triclinic Mg2ScMoO6 [P1] by r²SCAN+U => 24 component of the elastic stiffness tensor in Voigt notation -4.8 GPa, 25 component of the elastic stiffness tensor in Voigt notation 4.6 GPa, 26 component of the elastic stiffness tensor in Voigt notation -4.1 GPa, 34 component of the elastic stiffness tensor in Voigt notation -0.6 GPa, 35 component of the elastic stiffness tensor in Voigt notation -4.8 GPa, 36 component of the elastic stiffness tensor in Voigt notation -2.7 GPa
trigonal CoNi7Cu4 [P-3m1] by DFT-r2SCAN => 11 component of the elastic stiffness tensor in Voigt notation 347 GPa, 12 component of the elastic stiffness tensor in Voigt notation 133 GPa, 13 component of the elastic stiffness tensor in Voigt notation 112 GPa, 33 component of the elastic stiffness tensor in Voigt notation 362 GPa, 44 component of the elastic stiffness tensor in Voigt notation 67.3 GPa, 14 component of the elastic stiffness tensor in Voigt notation -35.2 GPa
orthorhombic SrPd2Si [Cmcm] by DFT-r2SCAN (remark: elastically unstable) => 11 component of the elastic stiffness tensor in Voigt notation 118 GPa, 12 component of the elastic stiffness tensor in Voigt notation 31.1 GPa, 13 component of the elastic stiffness tensor in Voigt notation 64.9 GPa, 22 component of the elastic stiffness tensor in Voigt notation 92.7 GPa, 23 component of the elastic stiffness tensor in Voigt notation 38.9 GPa, 33 component of the elastic stiffness tensor in Voigt notation 130 GPa
orthorhombic NH4BF4 by r²SCAN+rVV10 => 44 component of the elastic stiffness tensor in Voigt notation 9.0 GPa, 55 component of the elastic stiffness tensor in Voigt notation 16.0 GPa, 66 component of the elastic stiffness tensor in Voigt notation 13.7 GPa
K6Co2O7 [P21/c] by r²SCAN+U => 46 component of the elastic stiffness tensor in Voigt notation 1.3 GPa
Si(SO4)2 [C2/m] by r²SCAN+rVV10 => 11 component of the elastic stiffness tensor in Voigt notation 19.6 GPa, 12 component of the elastic stiffness tensor in Voigt notation 15.5 GPa, 13 component of the elastic stiffness tensor in Voigt notation 4.1 GPa, 22 component of the elastic stiffness tensor in Voigt notation 19.9 GPa, 23 component of the elastic stiffness tensor in Voigt notation 11.3 GPa, 33 component of the elastic stiffness tensor in Voigt notation 246 GPa
orthorhombic Cs2Au2ZrTe4 [C222] by r²SCAN+rVV10 => 11 component of the elastic stiffness tensor in Voigt notation 53.1 GPa, 12 component of the elastic stiffness tensor in Voigt notation 18.6 GPa, 13 component of the elastic stiffness tensor in Voigt notation 15.5 GPa, 22 component of the elastic stiffness tensor in Voigt notation 34.4 GPa, 23 component of the elastic stiffness tensor in Voigt notation 18.8 GPa, 33 component of the elastic stiffness tensor in Voigt notation 53.4 GPa
K3MnCrO8 [R3m] by DFT-r2SCAN => 11 component of the elastic stiffness tensor in Voigt notation 48.5 GPa, 12 component of the elastic stiffness tensor in Voigt notation 20.7 GPa, 13 component of the elastic stiffness tensor in Voigt notation 19.1 GPa, 33 component of the elastic stiffness tensor in Voigt notation 66.0 GPa, 44 component of the elastic stiffness tensor in Voigt notation 16.1 GPa, 14 component of the elastic stiffness tensor in Voigt notation -1.3 GPa
Ti4Co7Sn6 [R-3m] by DFT-r2SCAN => 11 component of the elastic stiffness tensor in Voigt notation 214 GPa, 12 component of the elastic stiffness tensor in Voigt notation 85.8 GPa, 13 component of the elastic stiffness tensor in Voigt notation 81.8 GPa, 33 component of the elastic stiffness tensor in Voigt notation 169 GPa, 44 component of the elastic stiffness tensor in Voigt notation 62.6 GPa, 14 component of the elastic stiffness tensor in Voigt notation 9.5 GPa
monoclinic La4Mg5Co2 [P2/m] by DFT-r2SCAN => 44 component of the elastic stiffness tensor in Voigt notation 14.9 GPa, 55 component of the elastic stiffness tensor in Voigt notation 8.8 GPa, 66 component of the elastic stiffness tensor in Voigt notation 8.8 GPa, 15 component of the elastic stiffness tensor in Voigt notation 3.3 GPa, 25 component of the elastic stiffness tensor in Voigt notation 0.9 GPa, 35 component of the elastic stiffness tensor in Voigt notation 1.0 GPa
monoclinic SnSbBS4 [P2_1] by r²SCAN+rVV10 => 11 component of the elastic stiffness tensor in Voigt notation 34.0 GPa, 12 component of the elastic stiffness tensor in Voigt notation 2.0 GPa, 13 component of the elastic stiffness tensor in Voigt notation 9.8 GPa, 22 component of the elastic stiffness tensor in Voigt notation 113 GPa, 23 component of the elastic stiffness tensor in Voigt notation 0.7 GPa, 33 component of the elastic stiffness tensor in Voigt notation 35.1 GPa
orthorhombic Y3AlO6 [Cmc2_1] by DFT-r2SCAN => 44 component of the elastic stiffness tensor in Voigt notation 65.2 GPa, 55 component of the elastic stiffness tensor in Voigt notation 58.6 GPa, 66 component of the elastic stiffness tensor in Voigt notation 52.8 GPa
orthorhombic Bi(HSeO3)(SeO3) [Cmc2_1] by r²SCAN+rVV10 and r²SCAN => 11 component of the elastic stiffness tensor in Voigt notation 75.0 GPa, 12 component of the elastic stiffness tensor in Voigt notation 2.7 GPa, 13 component of the elastic stiffness tensor in Voigt notation 6.3 GPa, 22 component of the elastic stiffness tensor in Voigt notation 35.9 GPa, 23 component of the elastic stiffness tensor in Voigt notation -4.6 GPa, 33 component of the elastic stiffness tensor in Voigt notation 24.9 GPa
orthorhombic Zn2PtO4 [Imma] by DFT-r2SCAN => 44 component of the elastic stiffness tensor in Voigt notation 69.2 GPa, 55 component of the elastic stiffness tensor in Voigt notation 54.9 GPa, 66 component of the elastic stiffness tensor in Voigt notation 41.8 GPa
triclinic Ag2AlSbSe4 [P1] by r²SCAN+rVV10 => 24 component of the elastic stiffness tensor in Voigt notation -9.0 GPa, 25 component of the elastic stiffness tensor in Voigt notation 4.3 GPa, 26 component of the elastic stiffness tensor in Voigt notation -10.9 GPa, 34 component of the elastic stiffness tensor in Voigt notation -4.5 GPa, 35 component of the elastic stiffness tensor in Voigt notation 4.0 GPa, 36 component of the elastic stiffness tensor in Voigt notation -3.7 GPa
ScZr7 [Immm] by DFT-r2SCAN => 11 component of the elastic stiffness tensor in Voigt notation 186 GPa, 12 component of the elastic stiffness tensor in Voigt notation 44.4 GPa, 13 component of the elastic stiffness tensor in Voigt notation 30.9 GPa, 22 component of the elastic stiffness tensor in Voigt notation 156 GPa, 23 component of the elastic stiffness tensor in Voigt notation 57.9 GPa, 33 component of the elastic stiffness tensor in Voigt notation 155 GPa